DFT results

1. Sc2CoIn(001) surface [P4/mmm]: DFT-r2SCAN (remark: on the Sc side of (001), with the saddle 0.76 eV below the gas) activation barrier E_a for dissociative adsorption of H2O(g) calculated with the r2SCAN functional 0.00 eV